{"compound": "Pd₃Te₂", "space_group": "Cmcm", "method": "r2SCAN", "phonon cutoff energy [meV]": 22}
{"compound": "HoB₁₂", "space_group": "Fm3̄m", "method": "r2SCAN", "phonon cutoff energy [meV]": 130}
{"compound": "CaIrSi₃", "space_group": "I4mm", "method": "r2SCAN", "phonon cutoff energy [meV]": 54}
{"compound": "hR3-CaSi₂", "method": "r2SCAN", "phonon cutoff energy [meV]": 53}
{"compound": "Ba2Bi", "space_group": "I4/mmm", "method": "r2SCAN", "phonon cutoff energy [meV]": 13}
{"compound": "BaPtP", "space_group": "P2₁3", "method": "r2SCAN", "phonon cutoff energy [meV]": 42}
{"compound": "ZrTiAs", "space_group": "I4/mmm", "method": "r2SCAN", "phonon cutoff energy [meV]": 44}
{"compound": "ThCu₂Si₂", "space_group": "I4/mmm", "method": "PBEsol+SOC", "phonon cutoff energy [meV]": 52}
{"compound": "ThPt", "space_group": "Cmcm", "method": "PBEsol+SOC", "phonon cutoff energy [meV]": 17}
{"compound": "YAlGe", "space_group": "Cmcm", "method": "r2SCAN", "phonon cutoff energy [meV]": 38}
{"compound": "rammelsbergite (NiAs₂)", "method": "r2SCAN", "phonon cutoff energy [meV]": 36}
{"compound": "half-Heusler MgCuSb", "method": "PBEsol+SOC", "phonon cutoff energy [meV]": 33}